Simulation summary

YNiBN in P4/nmm | r²SCAN | ρλ along the worst axis: 14.1 ×10⁻¹⁶ Ω m²
Gd2CoSi2 in C2/m | r²SCAN | ρλ along the worst axis: 46.9 ×10⁻¹⁶ Ω m² | transport spin polarization P_t: -6 %
Ba2Au3Zn4In in P-4m2 | r²SCAN | ρλ along the worst axis: 35.2 ×10⁻¹⁶ Ω m²
MnCoB in Pmma | r²SCAN | ρλ along the worst axis: 21.9 ×10⁻¹⁶ Ω m² | transport spin polarization P_t: 57 %
NiCuAu2 in Cmmm | r²SCAN | ρλ along the worst axis: 23.0 ×10⁻¹⁶ Ω m²
Y2CuAl in P4/mmm | r²SCAN | ρλ along the worst axis: 17.9 ×10⁻¹⁶ Ω m²
CoPtSn4 in R-3m | r²SCAN | ρλ along the worst axis: 19.8 ×10⁻¹⁶ Ω m²
HfTiBiAs in P-6m2 | r²SCAN | ρλ along the worst axis: 52.9 ×10⁻¹⁶ Ω m²